| formula | symmetry | method | result |
|---|---|---|---|
| CaCo2O4 | Pnma | r2SCAN | conventional cell volume (Z = 4) 260.1 Å³ |
| monoclinic Eu₂ZnCu₃Ga₄ | Cm, No. 8 | PET-OMat-S (machine-learned potential) | conventional cell volume (Z = 4) 749.6 Å³; volume per atom 18.74 Å³ |
| orthorhombic BaCaLa₂O₅ | Immm, No. 71 | r2SCAN+D3(BJ)-ATM | conventional cell volume 308.4 Å³; number of formula units Z 2 |
| rhombohedral KNbS₃ | R3m, No. 160 | revPBE | conventional cell volume (hexagonal axes, 15 atoms) 376.3 Å³ |
| half-Heusler ScNiBi | F4̄3m, No. 216 | r2SCAN | conventional cell volume (12 atoms) 239.5 Å³ |
| hexagonal Bi₂Ta₃S₆ | P6₃/mcm, No. 193 | r2SCAN | conventional cell volume (22 atoms) 499.0 Å³; volume per atom 22.68 Å³ |
| cubic MnCr₂O₄ | F4̄3m, No. 216 | PBEsol | conventional cell volume 584.4 Å³; number of atoms in the cell 56 |
| PtSi | P63mc | AM05 | conventional cell volume (4 atoms) 75.41 Å³ |
| monoclinic GaHf₃N₅ | Pm, No. 6 | r2SCAN | conventional cell volume (Z = 8) 918.7 Å³; volume per atom 12.76 Å³ |
| tetragonal Cu₂InBS₄ | I4̄, No. 82 | r2SCAN | conventional cell volume 279.4 Å³; number of formula units Z 2; volume per atom 17.46 Å³ |
| BiTh3N3 | C2/m | r2SCAN | conventional cell volume 616.0 Å³; number of atoms in the cell 28; volume per atom 22.00 Å³ |
| hexagonal Ta₂VN₃ | P6₃/mmc, No. 194 | BEEF-vdW | conventional cell volume (12 atoms) 123.5 Å³ |
| hexagonal FePd₅ | P6̄2m, No. 189 | N12 | conventional cell volume 86.45 Å³; number of atoms in the cell 6 |
| tetragonal Re₂CuAl₂ | I4/mmm, No. 139 | r2SCAN+rVV10 | conventional cell volume 136.6 Å³; number of formula units Z 2 |
| cubic Cu₃Ti | Fm3̄m, No. 225 | LDA | conventional cell volume 191.9 Å³; number of formula units Z 4 |
| tetragonal TaIr₂Cu | I4/mmm, No. 139 | HSE06 | conventional cell volume 115.2 Å³; number of atoms in the cell 8; volume per atom 14.41 Å³ |